Boltzmann equation in r²SCAN+rVV10 gives Te4S (P3221) (temperature: 300) an average lattice thermal conductivity at room temperature from the Boltzmann transport equation with r2SCAN of 1.12 W/m·K, a lattice contribution to the thermal conductivity along the least conducting axis at room temperature, calculated by solving the BTE with the r²SCAN functional of 0.83 W/m·K, a ratio of maximum to minimum directional lattice thermal conductivity at room temperature from the Boltzmann transport equation with the r2SCAN functional of 2.07, an average relative linewidth ⟨Γ/ω⟩ at room temperature from the r2SCAN phonon Boltzmann equation of 2.49 % and an off-diagonal fraction κ_OD/κ_L at room temperature (BTE, r2SCAN) of 11.08 %.